Simulation summary

MgCd₆Se₅Te₂ in No. 160 was studied in r2SCAN, where its formation energy per atom equals -0.76 eV/atom.

Within r2SCAN, Zr₂Ir₂Al in No. 71 is found to have a formation energy per atom of -0.95 eV/atom.

La2IrCu2 in C2/m was studied in r2SCAN, where its formation energy per atom equals -0.40 eV/atom.

Within r2SCAN, V₃In in No. 223 is found to have a formation energy per atom of 0.11 eV/atom.

Fe₂HfGe in No. 225 was studied in r2SCAN, where its formation energy per atom equals -0.14 eV/atom.

K₄Ba₄Hg₄Bi₃Sb in No. 215 was studied in r2SCAN, where its formation energy per atom equals -0.78 eV/atom.

Within SevenNet-0 (machine-learned potential), Ti₃PbO in No. 221 is found to have a formation energy per atom of -1.14 eV/atom.

AlCoRuNi in No. 47 was studied in PBEsol, where its formation energy per atom equals -0.21 eV/atom.

MgCr2O6 in Amm2 was studied in r2SCAN+U, where its formation energy per atom equals -2.08 eV/atom.

MoSe₄ in No. 1 was studied in r2SCAN+rVV10, where its formation energy per atom equals -0.41 eV/atom.

As measured, Cr3Si (Pm-3n) has a formation enthalpy of -30 kcal/mol (298 K). Within PBEsol, Cr3Si in Pm-3n is found to have a formation energy per atom of -0.40 eV/atom.

Within r2SCAN, LaCdAsO in No. 129 is found to have a formation energy per atom of -2.03 eV/atom.

Measurements on AuIn (phase not stated) find a formation enthalpy of -10.8 kcal/mol, or -0.234 eV/atom (298.15 K). AuIn in Cmcm was studied in OFR2 (remark: doubtful: it includes the strain energy of another functional's geometry), where its formation energy per atom equals -0.27 eV/atom.

Within r2SCAN, La₄Gd₁₂Al₁₆O₄₇ in No. 6 is found to have a formation energy per atom of -3.54 eV/atom.

Within r2SCAN, Ca₂PdZn₂ in No. 71 is found to have a formation energy per atom of -0.48 eV/atom.

NiIrAs2Se2 in Pc was studied in r2SCAN, where its formation energy per atom equals -0.45 eV/atom.

Y₆Mg₅Au in No. 65 was studied in r2SCAN, where its formation energy per atom equals -0.23 eV/atom.

Within r2SCAN, CaZnGa in No. 12 is found to have a formation energy per atom of -0.48 eV/atom.

Within r2SCAN, NpCu₄Al₈ in No. 139 is found to have a formation energy per atom of -0.33 eV/atom.

Within OFR2, BaNbP₂ in No. 166 is found to have a formation energy per atom of -0.90 eV/atom.

AgCu₂PTe₄ in No. 39 was studied in PET-OMat-S (machine-learned potential), where its formation energy per atom equals 0.03 eV/atom.

Ba₅(BO₃)₃(CN) in No. 20 was studied in r2SCAN, where its formation energy per atom equals -2.71 eV/atom.

Within r2SCAN, TiTa₃C in No. 10 is found to have a formation energy per atom of -0.35 eV/atom.

Within r2SCAN+rVV10, Ba₂ZnSi₂O₇ in No. 15 is found to have a formation energy per atom of -3.05 eV/atom.

Within PET-OMat-S (machine-learned potential), Ti2Fe7 in Fmmm is found to have a formation energy per atom of -0.16 eV/atom.

Within r2SCAN, ScZr₅Al₂ in No. 123 is found to have a formation energy per atom of -0.29 eV/atom.

CaPdGa₂Ge in No. 107 was studied in RPA@r2SCAN (remark: doubtful: it includes the strain energy of another functional's geometry), where its formation energy per atom equals -0.60 eV/atom.

Tl₅V₃Cl₁₂ in No. 189 was studied in r2SCAN+U+rVV10, where its formation energy per atom equals -1.38 eV/atom.

Within LDA, Y2Si3Al3 in Pmmm is found to have a formation energy per atom of -0.40 eV/atom.

Tl7InTe4 in P3m1 was studied in PBEsol, where its formation energy per atom equals -0.21 eV/atom.

Within r2SCAN, Ni₄Si in No. 65 is found to have a formation energy per atom of -0.32 eV/atom.

CuIrAsO₆ in No. 163 was studied in r2SCAN, where its formation energy per atom equals -0.91 eV/atom.